Crystal; Space group; Theory; Result
C10H8N2S; #2; r²SCAN+rVV10; "shortest C–H distance 1.08 angstrom; shortest C–N distance 1.33 angstrom; distance between nearest carbon atoms 1.39 angstrom; shortest C–S distance 1.76 angstrom"
Sc4Nb2Si3C3; C2/c; DFT (r2SCAN); "shortest Nb–C distance 2.13 angstrom; shortest Sc–C distance 2.30 angstrom; distance between nearest silicon atoms 2.56 angstrom"
La5InAl5; P-6m2; DFT (r2SCAN); "distance between nearest aluminum atoms 2.73 angstrom; shortest La–Al distance 3.12 angstrom; shortest La–In distance 3.27 angstrom"
iron nickel phosphide FeNi2P; #62; DFT (r2SCAN); "shortest Ni–P distance 2.21 angstrom; shortest Fe–P distance 2.37 angstrom"
K3Cu2NiBr9; P-3m1; r²SCAN+U+rVV10; "shortest Cu–Br distance 2.53 angstrom; shortest Ni–Br distance 2.53 angstrom; shortest K–Br distance 3.59 angstrom"
Y-Al-Sn compound YAlSn; #109; DFT (r2SCAN); "shortest Al–Sn distance 2.56 angstrom; shortest Y–Sn distance 3.30 angstrom"
potassium copper chloride KCuCl2; #166; r²SCAN+rVV10; "shortest Cu–Cl distance 2.09 angstrom; shortest K–Cl distance 3.09 angstrom"
Ca-Pd-Ag compound Ca11Pd4Ag9; #65; DFT (r2SCAN); "shortest Ca–Pd distance 2.88 angstrom; shortest Pd–Ag distance 2.97 angstrom; shortest Ca–Ag distance 3.15 angstrom"
Ti-W-Au compound Ti4WAu3; #123; DFT (r2SCAN); "shortest Ti–W distance 2.69 angstrom; shortest Ti–Au distance 2.80 angstrom"
yttrium iron tungsten oxide YFeW2O8; #2; r²SCAN+U; "shortest W–O distance 1.78 angstrom; shortest Fe–O distance 1.97 angstrom; shortest Y–O distance 2.17 angstrom"
francium copper hydride FrCuH4; #12; DFT (r2SCAN); "distance between nearest hydrogen atoms 0.75 angstrom; shortest Cu–H distance 1.53 angstrom; shortest Fr–H distance 3.09 angstrom"
Tl2SrV2O7; R32; DFT (r2SCAN); "shortest V–O distance 1.69 angstrom; shortest Sr–O distance 2.53 angstrom; shortest Tl–O distance 2.59 angstrom"
C6H9CdCl2N3S; P-1; r²SCAN+rVV10; "shortest Cd–N distance 2.33 angstrom; shortest Cd–Cl distance 2.48 angstrom"
vanadium carbide V8C7; #212; DFT (r2SCAN); shortest V–C distance 1.91 angstrom
lead palladium protactinium sulfide PbPd2Pa2S6; #2; DFT (r2SCAN); "shortest Pd–S distance 2.43 angstrom; shortest Pa–S distance 2.67 angstrom; shortest Pb–S distance 2.98 angstrom"
rhodium tantalum germanide Rh2TaGe; #63; DFT (r2SCAN); "shortest Rh–Ge distance 2.47 angstrom; shortest Rh–Ta distance 2.74 angstrom"